AlB2-type magnesium diboride [P6/mmm, #191] | PET-OMAD-S (machine-learned potential) | unit cell volume: 28.44 Å³ | number of atoms in the cell: 3
SiGe$_{3}$O$_{8}$ [C2, #5] | DFT (PBEsol) | unit cell volume: 353.2 Å³ | number of formula units Z: 2 | volume per atom: 14.72 Å³
SrBiS$_{2}$Cl [C2/m, #12] | WC | unit cell volume (20 atoms): 569.0 Å³ | volume per atom: 28.45 Å³
Na3AlAs2 [Ibam] | SCAN | unit cell volume (Z = 4): 573.1 Å³
ZnCd$_{3}$Si$_{4}$As$_{8}$ [C2, #5] | HSE06 hybrid DFT | unit cell volume: 747.6 Å³ | number of formula units Z: 2
Ba$_{2}$BC$_{2}$N$_{2}$(CN) [P2$_{1}$/m, #11] | r2SCAN meta-GGA | unit cell volume (18 atoms): 343.8 Å³
NdZnAsO [P4/nmm] | r2SCAN meta-GGA | unit cell volume (8 atoms): 147.3 Å³ | volume per atom: 18.41 Å³
Rb$_{3}$TlO$_{3}$ [C2/m, #12] | DFT (PBE) | unit cell volume: 672.8 Å³ | number of atoms in the cell: 28 | volume per atom: 24.03 Å³
Re$_{3}$Fe$_{3}$Ga$_{2}$ [Pmmm, #47] | MACE-MPA-0 (machine-learned potential) | unit cell volume (Z = 1): 109.9 Å³
Ir2CuTa [Fm-3m] | PET-OMat-S (machine-learned potential) | unit cell volume (Z = 4): 237.6 Å³
NiCuAl2 [I-4m2] | r²SCAN+rVV10 | unit cell volume: 98.53 Å³ | number of atoms in the cell: 8
Rb$_{2}$Er$_{2}$PaS$_{6}$ [C2/m, #12] | r²SCAN+rVV10 | unit cell volume (Z = 2): 641.1 Å³
Ti$_{3}$W$_{4}$C$_{5}$ [R$\bar{3}$m, #166] | r2SCAN meta-GGA | unit cell volume (hexagonal axes): 403.2 Å³ | number of formula units Z: 3
CaCuHfO$_{4}$ [I4mm, #107] | DFT (PBE) | unit cell volume: 165.5 Å³ | number of formula units Z: 2
Ca$_{3}$Pd$_{2}$Zn$_{2}$ [Pbcm, #57] | r2SCAN meta-GGA | unit cell volume (Z = 4): 631.1 Å³
SbBP2 [P-4m2] | r2SCAN meta-GGA | unit cell volume: 72.38 Å³ | number of formula units Z: 1
Ba2IrAgC [P4/mmm] | SOGGA | unit cell volume: 126.4 Å³ | number of formula units Z: 1
S [P3221] | DFT-LDA (remark: doubtful: it relaxed to a cell whose proportions differ from the given one's by over 8%) | unit cell volume: 62.20 Å³ | number of atoms in the cell: 3
Al$_{3}$GaP$_{2}$Sb$_{2}$ [Pm, #6] | DFT (PBEsol) | unit cell volume: 195.0 Å³ | number of atoms in the cell: 8
Y$_{2}$Fe$_{15}$Al$_{2}$ [R$\bar{3}$m, #166] | r2SCAN meta-GGA | unit cell volume (hexagonal axes): 798.0 Å³ | number of atoms in the cell: 57
Ca$_{2}$PdO$_{4}$ [Cmmm, #65] | r2SCAN meta-GGA | unit cell volume: 199.8 Å³ | number of formula units Z: 2
PdCu$_{2}$ [I4/mmm, #139] | DFT (PBEsol) | unit cell volume (6 atoms): 74.47 Å³
Mg$_{2}$Pt$_{2}$Pb [P4/mbm, #127] | r2SCAN meta-GGA | unit cell volume (10 atoms): 183.9 Å³
Na4Mg2SeS3 [Fmm2] | MACE-MPA-0 (machine-learned potential) | unit cell volume: 1060 Å³ | number of formula units Z: 4